## FeS (P63/mmc)
WC results
remark: doubtful
magnetic moment: 0.19 μB/formula unit

## Hf₂CdBi₂ (I4/mmm)
r²SCAN results
remark: the magnetic order is undecided
net magnetic moment: 0.7 μB/formula unit

## Ba₃CoRhO₆ (C2/c)
PBE+U results
remark: another spin order may be lower
total magnetic moment per formula unit: 2.00 μB

## Nd5As2Te (I4/mcm)
GGA-PBE results
remark: 4f moments left out
net magnetisation: 0.38 μB per formula unit